First-principles data

r2SCAN+U predicts that BaVSi2O7(103) (space group I4/m, #87) (outermost layer O, subsurface O, O and BaSiO, from the bulk band edges) has a surface electron affinity of 3.84 eV.

DFT-r2SCAN predicts that the (11-1) surface of La2Ti3O9 (space group C2/m) (ending in half a plane of O over LaTi2O2, 4 O and La2Ti2O2, from the bulk band edges) has a surface electron affinity of 4.40 eV.

DFT-HSE06 gives ordered Hg0.5Cd0.5Te(01-18) (space group R3m, #160) (outermost layer HgCdTe2, subsurface HgCdTe2, from the bulk band edges) a surface electron affinity of 4.82 eV.

r2SCAN+D3(BJ) predicts that a two-dimensional structure of Hf4SnSe9Te (space group Cm, #8) (2 layers thick) has a surface electron affinity of 5.36 eV.

DFT-HSE06 predicts that SrHF(100) (space group P4/nmm, #129) (film thickness 14.3 Å) has a surface electron affinity of 0.68 eV.

DFT-r2SCAN predicts that cubic perovskite BaSnO3(210) (outermost layer a half-occupied layer of BaO, subsurface SnO2, from the bulk band edges) has a surface electron affinity of 3.61 eV. Experimentally, BaSnO3 (Pm-3m) has a surface electron affinity of 3.91 eV.

r2SCAN+U predicts that FeIn(AsO4)2(110) (space group I-4m2, #119) (outermost layer 2 O, subsurface InAs, from the bulk band edges) has a surface electron affinity of 5.58 eV.

DFT-HSE06 predicts that the (100) surface of Ca2O(SO4) (space group C2/m) (ending in O over 2 O, S, O, Ca and Ca, from the bulk band edges) has a surface electron affinity of 3.00 eV.

DFT-r2SCAN predicts that CaCu3O4(111) (space group Pm-3n, #223) (outermost layer a half-occupied layer of Ca, subsurface Cu3O4, from the bulk band edges) has a surface electron affinity of 4.17 eV.

DFT (LDA) predicts that In3NAsSb(010) (space group Cm, #8) (film thickness 8.2 Å) has a surface electron affinity of 4.34 eV.

r2SCAN+rVV10 predicts that SnI2(100) (space group C2/m, #12) (outermost layer I, subsurface I and Sn, from the bulk band edges) has a surface electron affinity of 3.91 eV.

DFT-HSE06 gives the (11-20) surface of Sc7BCl12 (space group R3) (ending in Cl over Cl, Cl and Sc, from the bulk band edges) a surface electron affinity of 3.44 eV.